DFT results

crystal & symmetry & functional & titanium 3d occupation number per atom & normalized first moment of the occupied Ti 3d projected density of states about E$_F$ [eV] & chromium 3d occupation number per atom & normalized first moment of the occupied Cr 3d projected density of states about E$_F$ [eV] & manganese 3d occupation number per atom & normalized first moment of the occupied Mn 3d projected density of states about E$_F$ [eV] \\
\hline
TiCrMn & Imma & r2SCAN meta-GGA & 2.9 & -1.67 & 5.3 & -2.06 & 5.8 & -2.35 \\